Ca7Ge3N2 (space group Cmmm) / derived from r²SCAN and from the RPA on formation and cohesion (on r²SCAN's orbitals) / absolute deviation of the functional's formation energy E_f from the RPA value 0.126 eV atom⁻¹